Calculated properties

r²SCAN run on LaCoIn2 (Cmcm) finished: volume = 22.0 Å³/atom
LDA run on PbGe5 (P3m1) finished: volume = 24.3 Å³/atom
r²SCAN run on monoclinic As1 Ba1 O6 V1 (#14) finished: energy above hull = 0.0 meV/atom, cohesive energy = 5.35 eV/atom, density = 4.56 g/cm³
r2SCAN+U run on perovskite calcium ferrate(IV) (#62) finished: magnetisation = 0.87 T, spin polarisation at Fermi level = 100 %
r²SCAN run on Hf6ZnAl (P4/mmm) finished: calculated band gap = 0.00 eV
r2SCAN+rVV10 run on PbS (100)/Ag₂BaS₂ (101̄1) finished: work of separation = 0.66 J/m², shortest distance across = 2.70 Å, interface dipole = 0.31 eV
r²SCAN run on orthorhombic Cd1 Cu2 Nd2 (#65) (remark: without LO-TO splitting) finished: highest zone-center phonon frequency = 187 cm-1
r²SCAN run on DyMnCu4P3 (Pnma) finished: largest spin moment within a sphere without 4f moments = 3.89 μB, best other order less best altermagnet = -72 meV per magnetic atom
r²SCAN run on NaCu2(SeO4)2(OH)2 (C2/m) finished: log moment slope with log volume = -0.07, hydrostatic bulk modulus = 47.0 GPa
r²SCAN run on hexagonal Al3 Ge2 Ir1 Y3 (#189), 193Ir Mössbauer spectroscopy finished: isomer shift against Ir metal (Ir) = 0.74 mm/s
HSE06+SOC run on CsCl-type rubidium bromide (#221), holes finished: Seebeck coefficient at 300 K (doping 1e+18 per cm³) = 738 μV/K, Seebeck coefficient at 300 K (doping 1e+19 per cm³) = 540 μV/K, Seebeck coefficient at 300 K (doping 1e+20 per cm³) = 345 μV/K, Seebeck coefficient at 300 K (doping 1e+21 per cm³) = 172 μV/K
optB86b-vdW run on chalcopyrite copper indium telluride finished: bulk modulus = 46 GPa; vs observed: bulk modulus = 45.4 GPa (chalcopyrite)